{"formula": "InAu6Hf2", "sg": "C2/m", "xc": "DFT (r2SCAN)", "cell volume V [Å³]": 334.1, "number of formula units Z": 2}
{"formula": "Dy2Ba3P4S16", "sg": "Pbcn", "xc": "rVV10", "cell volume V [Å³]": 2515, "number of formula units Z": 4, "volume per atom [Å³]": 25.15}
{"formula": "MoWO4", "sg": "P-6m2", "xc": "PBE+D3(BJ)", "cell volume V (6 atoms) [Å³]": 69.01}
{"formula": "diamond cubic Si", "sg": "Fd-3m", "xc": "rSCAN", "cell volume V (8 atoms) [Å³]": 161.1}
{"formula": "Ir3CoFe4", "sg": "P4/mmm", "xc": "DFT-PBE", "cell volume V (8 atoms) [Å³]": 104.4}
{"formula": "spinel Y2CdSe4", "xc": "MACE-MPA-0 (machine-learned potential)", "cell volume V [Å³]": 1672, "number of atoms in the cell": 56, "volume per atom [Å³]": 29.86}
{"formula": "Ga4PN3", "sg": "P-43m", "xc": "MACE-MPA-0 (machine-learned potential)", "cell volume V [Å³]": 110.5, "number of atoms in the cell": 8, "volume per atom [Å³]": 13.81}
{"formula": "Ru7Nb", "sg": "Cmm2", "xc": "rMS-RPBEl", "cell volume V (Z = 2) [Å³]": 223.4}
{"formula": "Au2LiP2", "sg": "I4/mmm", "xc": "DFT-PBE", "cell volume V (10 atoms) [Å³]": 185.1}
{"formula": "V5Ge3", "sg": "I4/mcm", "xc": "rVV10", "cell volume V [Å³]": 450.2, "number of atoms in the cell": 32, "volume per atom [Å³]": 14.07}
{"formula": "half-Heusler NiErSb", "sg": "F-43m", "xc": "DFT-PBEsol", "cell volume V (12 atoms) [Å³]": 245.0, "volume per atom [Å³]": 20.42}
{"formula": "Cu3N", "sg": "Pm-3m", "xc": "DFT (LDA)", "cell volume V [Å³]": 51.88, "number of formula units Z": 1}
{"formula": "TiCr2Te4", "sg": "Cm", "xc": "DFT (r2SCAN)", "cell volume V [Å³]": 354.3, "number of formula units Z": 2}
{"formula": "Sc2Al2Sn", "sg": "P4/mbm", "xc": "DFT-PBE", "cell volume V (10 atoms) [Å³]": 209.0}
{"formula": "AlB2-type ZrB2", "sg": "P6/mmm", "xc": "DFT-PBE", "cell volume V (3 atoms) [Å³]": 30.85}
{"formula": "Al8Pt3Hg", "sg": "Pm-3m", "xc": "hybrid DFT (HSE06)", "cell volume V (Z = 1) [Å³]": 215.6}
{"formula": "Fe3RuSi4", "sg": "R3", "xc": "DFT-PBEsol", "cell volume V (hexagonal axes, 24 atoms) [Å³]": 271.3}
{"formula": "MgCdCu2O4", "sg": "Pm", "xc": "DFT-PBEsol", "cell volume V (8 atoms) [Å³]": 98.36, "volume per atom [Å³]": 12.29}
{"formula": "Ir4MgB4", "sg": "P42/n", "xc": "DFT (r2SCAN)", "cell volume V (Z = 2) [Å³]": 226.8, "volume per atom [Å³]": 12.60}
{"formula": "ScTe", "sg": "P63/mmc", "xc": "DFT (r2SCAN)", "cell volume V (8 atoms) [Å³]": 203.4}
{"formula": "Ni2CuAl", "sg": "P2/m", "xc": "DFT (r2SCAN)", "cell volume V (4 atoms) [Å³]": 45.57, "volume per atom [Å³]": 11.39}
{"formula": "CO2", "sg": "P42/mnm", "xc": "SevenNet-l3i5 (machine-learned potential)", "cell volume V (Z = 2) [Å³]": 62.83}
{"formula": "IrFe2Mn", "sg": "I4/mmm", "xc": "DFT (r2SCAN)", "cell volume V (Z = 2) [Å³]": 103.4}
{"formula": "A15 Nb3Ge", "sg": "Pm-3n", "xc": "DFT (r2SCAN)", "cell volume V (8 atoms) [Å³]": 136.1}
{"formula": "Zn2Zr3La2", "sg": "R3m", "xc": "DFT (r2SCAN)", "cell volume V (hexagonal axes, Z = 3) [Å³]": 520.6}
{"formula": "Zn5HgCdO7", "sg": "R3m", "xc": "DFT (r2SCAN)", "cell volume V (hexagonal axes) [Å³]": 547.6, "number of atoms in the cell": 42}
{"formula": "Zr2MgO5", "sg": "Cmcm", "xc": "SevenNet-0+D3(BJ) (machine-learned potential)", "cell volume V [Å³]": 437.9, "number of atoms in the cell": 32}
{"formula": "NiCoAu2Ca2P4", "sg": "C222", "xc": "hybrid DFT (HSE06)", "cell volume V (20 atoms) [Å³]": 335.5}
{"formula": "VTaO4F2", "sg": "P21", "xc": "DFT (r2SCAN)", "cell volume V (Z = 2) [Å³]": 221.6}
{"formula": "RhRu3N", "sg": "Pm-3m", "xc": "PET-OMat-S (machine-learned potential)", "cell volume V (Z = 1) [Å³]": 63.48}
{"formula": "Fr2TlInI3Br", "sg": "Pm", "xc": "DFT-PBEsol", "cell volume V [Å³]": 375.3, "number of atoms in the cell": 8, "volume per atom [Å³]": 46.91}
{"formula": "Cu2BaCl6", "sg": "P21", "xc": "r2SCAN+rVV10", "cell volume V [Å³]": 473.4, "number of atoms in the cell": 18}